Simulation summary

CHA-type SiGeO4 with 10 CH2 bridges
functional: r2SCAN-D4
Eb(H2O): 48.9 kJ mol⁻¹
mass density (ρ): 2.04 g/cm^3